Calculated properties

According to r2SCAN+rVV10, monoclinic MoO2(10-1) covered by NiSi(001) has a work of separation of 2.37 J/m², a shortest distance across of 1.66 Å and a contact potential of -0.207 eV.